Simulation summary

Formula & Space group & Functional & Result \\
\hline
Y6Bi2Se5S7 & Pm & r2SCAN+D4 & unit-cell volume (20 atoms) 562.2 Å³ \\
Hg$_5$STe$_4$ & #44 & DFT-PBEsol & unit-cell volume 651.8 Å³; number of formula units Z 2 \\
Na$_3$Cl$_2$Br & #71 & PET-OMat-S+D3(BJ) (machine-learned potential) & unit-cell volume (Z = 2) 276.0 Å³ \\
GaAl2P3 & I-4m2 & DFT-PBEsol & unit-cell volume 243.9 Å³; number of atoms in the cell 12; volume per atom 20.33 Å³ \\
Ru$_3$Nb$_2$ & #139 & DFT-PBEsol & unit-cell volume (10 atoms) 152.8 Å³ \\
AuBi$_5$Ag$_6$Cs$_{12}$Cl$_{36}$ & #12 & DFT-HSE06 & unit-cell volume (Z = 2) 3900 Å³ \\
ordered Cd$_{0.875}$Hg$_{0.125}$Te & #156 & DFT-PBEsol & unit-cell volume (16 atoms) 547.6 Å³ \\
ordered In$_{0.5}$Al$_{0.5}$P & #156 & DFT-PBEsol & unit-cell volume (4 atoms) 91.20 Å³ \\
ScBN$_2$ & #160 & PET-OMAD-S (machine-learned potential) & unit-cell volume (hexagonal axes) 118.1 Å³; number of formula units Z 3 \\
NiCoGe$_2$Si$_2$ & #160 & DFT-PBEsol & unit-cell volume (hexagonal axes, Z = 3) 247.1 Å³; volume per atom 13.73 Å³ \\
NiCo$_2$Si$_6$ & #164 & DFT-PBE & unit-cell volume 116.4 Å³; number of atoms in the cell 9; volume per atom 12.93 Å³ \\
Cu2TeSe & P-6m2 & DFT-PBE & unit-cell volume 76.35 Å³; number of formula units Z 1 \\
RbCuHfTe3 & Cmcm & r2SCAN+rVV10 & unit-cell volume (24 atoms) 718.1 Å³ \\
Ni$_2$Mo & #227 & r2SCAN-L & unit-cell volume 291.2 Å³; number of formula units Z 8 \\
Sr2PtTiO6 & I4/m & DFT-HSE06 & unit-cell volume (20 atoms) 239.0 Å³ \\
Sn$_3$Si$_{13}$ & #160 & PET-OMat-S (machine-learned potential) & unit-cell volume (hexagonal axes) 1103 Å³; number of formula units Z 3 \\
RhClI$_2$ & #12 & HSE06+D3 & unit-cell volume 485.8 Å³; number of atoms in the cell 16; volume per atom 30.36 Å³ \\
ordered In$_{0.2}$Ga$_{0.8}$P$_{0.8}$Sb$_{0.2}$ & #44 & DFT-HSE06 & unit-cell volume 456.6 Å³; number of atoms in the cell 20 \\
GeSn$_5$ & #156 & GFN1-xTB (tight binding) & unit-cell volume 193.5 Å³; number of atoms in the cell 6; volume per atom 32.25 Å³ \\
Pt$_2$GeSi & #26 & DFT-PBE & unit-cell volume 129.3 Å³; number of formula units Z 2; volume per atom 16.17 Å³ \\
lithium aluminum selenide & #164 & r2SCAN+D3(BJ) & unit-cell volume (4 atoms) 73.47 Å³ \\
ordered MgSn$_{0.5}$Si$_{0.5}$N$_2$ & #82 & DFT-PBEsol & unit-cell volume 195.8 Å³; number of atoms in the cell 16 \\
Al$_4$HgAs$_4$Se & #160 & PET-OMAD-S+D3(BJ) (machine-learned potential) & unit-cell volume (hexagonal axes) 693.9 Å³; number of atoms in the cell 30; volume per atom 23.13 Å³ \\
VNbZnO$_6$ & #8 & DFT-PBEsol & unit-cell volume 207.3 Å³; number of formula units Z 2 \\